Simulation summary

Formula	Symmetry	Functional	Energy offset ΔE to the next same-spin valence band [eV]	Energy distance to the opposite-spin VBM [eV]
potassium sodium manganese fluoride K2NaMnF6	I4/mmm	r2SCAN+U	1.81	2.30